Crystal  Symmetry  Theory  Remark  Result
L12 VPd3  -  hybrid DFT (HSE06)  doubtful  cell volume 59.81 Å³; number of atoms in the cell 4; volume per atom 14.95 Å³
HfSnS3Se  Pm  r2SCAN+D3(BJ)  -  unit cell volume (Z = 1) 141.4 Å³
ZnGa2SnP4 (zinc gallium tin phosphide)  P-42m  DFT (r2SCAN)  -  volume of the unit cell (8 atoms) 171.1 Å³
Ta-W compound TaW  P-1  PET-OMat-S (machine-learned potential)  -  volume of the unit cell (Z = 8) 273.6 Å³
Ca3In4O9 (calcium indium oxide)  Cmm2  DFT (r2SCAN)  -  unit cell volume (Z = 6) 1485 Å³
Cr4Zr3NbF24 (chromium zirconium niobium fluoride)  Pm  r2SCAN+U  -  volume of the conventional unit cell (32 atoms) 546.6 Å³
AuSbO4  I-4  hybrid DFT (HSE06)  -  unit cell volume 187.7 Å³; number of atoms in the cell 12; volume per atom 15.64 Å³
K4NaLiB2P4  Cm  DFT (r2SCAN)  -  unit-cell volume 619.7 Å³; number of formula units Z 2; volume per atom 25.82 Å³